zircon-type BNbO₄ by MACE-MPA-0 (machine-learned potential) -> conventional cell volume 220.6 Å³, number of atoms in the cell 24, volume per atom 9.190 Å³
Ca2LaYGa4Si4 (C2/m) by DFT-PBEsol -> conventional cell volume (24 atoms) 498.0 Å³
AlGa3P4 (P-43m) by GFN1-xTB (tight binding) -> conventional cell volume (8 atoms) 177.7 Å³
orthorhombic NiY₅Sb₂ (Pnma, #62) by r2SCAN+rVV10 -> conventional cell volume (32 atoms) 845.1 Å³
tetragonal Ru₂LaSi₂ (I4/mmm, #139) by DFT-PBE -> conventional cell volume 180.0 Å³, number of atoms in the cell 10
Pd5Co (P4/mmm) by DFT-PBEsol (remark: not the ground state) -> conventional cell volume (Z = 1) 83.72 Å³
NaCu3Ru2S6 (C2/m) by PET-OMat-S (machine-learned potential) -> conventional cell volume (Z = 2) 477.4 Å³
C36 NbCo2 (P63/mmc) by DFT-PBEsol -> conventional cell volume (24 atoms) 294.2 Å³
orthorhombic Ta₃LaSr₂O₁₁ (Immm, #71) by DFT-HSE06 -> conventional cell volume (Z = 2) 487.6 Å³
Al2MgO4 spinel (Fd-3m) by MACE-MPA-0 (machine-learned potential) -> conventional cell volume 543.2 Å³, number of formula units Z 8
Ti5Mo3 (Im-3m) by MACE-MPA-0 (machine-learned potential) -> conventional cell volume (16 atoms) 256.2 Å³, volume per atom 16.02 Å³
Ba4Mg3Cu (P4/mmm) by DFT-HSE06 -> conventional cell volume (Z = 1) 316.2 Å³
NaHg2MnCl8 (P-1) by r2SCAN+U+rVV10 -> conventional cell volume 293.5 Å³, number of formula units Z 1
orthorhombic NaKGeAs₂ (Ima2, #46) by DFT-PBE -> conventional cell volume (Z = 4) 585.1 Å³
tetragonal Al₅AgTe₈ (P4̄2m, #111) by r2SCAN+rVV10 -> conventional cell volume 435.3 Å³, number of formula units Z 1
Sr2LaAg6 (P6/mmm) by DFT-r2SCAN -> conventional cell volume (9 atoms) 233.5 Å³